DFT results

Within r2SCAN, Mg3Pt4In4 (space group Immm) is found to have a formation enthalpy of -0.6 eV per atom. Within MACE-MPA-0 (machine-learned potential), Pb3GeTeSSe2 (space group C2/m) is found to have a formation enthalpy of -0.4 eV per atom. PbAl₂O₅ (space group Cmcm, no. 63) was studied in r2SCAN, where its formation enthalpy equals -2.3 eV per atom. Within AM05, ordered In₀.₈Al₀.₂As₀.₄Sb₀.₆ (space group Imm2, no. 44) (remark: doubtful: it includes the strain energy of another functional's geometry) is found to have a formation enthalpy of -0.1 eV per atom. Within r²SCAN+SOC, ordered PbS₀.₅Se₀.₅ (space group C2/m, no. 12) (remark: doubtful: it includes the strain energy of another functional's geometry) is found to have a formation enthalpy of -0.6 eV per atom. Within revPBE+D3, NbIr (space group P4/mmm) is found to have a formation enthalpy of -0.5 eV per atom. Within r2SCAN, SrZn₆Si₂ (space group P4/mmm, no. 123) is found to have a formation enthalpy of -0.1 eV per atom. TiAu2Al (space group P63/mmc) was studied in PET-OMat-S (machine-learned potential), where its formation enthalpy equals -0.4 eV per atom. Within r2SCAN, Mn₂VGa (space group P4/mmm, no. 123) is found to have a formation enthalpy of -0.3 eV per atom. Within LDA, VCr2 (space group Fd-3m) is found to have a formation enthalpy of 0.1 eV per atom. Within r²SCANh, antifluorite Na₂Se is found to have a formation enthalpy of -1.3 eV per atom. As measured, Na2Se (Fm-3m) has a formation enthalpy of -343.2 kJ/mol. Y₂TiPt₉ (space group P4/mmm, no. 123) was studied in r2SCAN, where its formation enthalpy equals -1.0 eV per atom.